Simulation summary

We ran PBE on TiNbRu2 (space group Fm-3m) and found that its unit cell volume is 244.7 Å³ and its number of atoms in the cell is 16.